Calculated properties

| compound | space group | functional | cell volume V [Å³] | number of formula units Z | volume per atom [Å³] |
|---|---|---|---|---|---|
| Hg₂SeS | P4̄m2, No. 115 | Stillinger-Weber (force field) | 106.3 | 1 | 26.58 |